At the DFT-PBEsol level, PtNiPd4Ru2Ge4 in I-42m, #121 (remark: doubtful: the cell and its end members may not have kept one structure) shows a ΔH_mix relative to RuPd2NiGe2 (P-4m2) and RuPd2PtGe2 (P-4m2) of 9.426 meV per atom.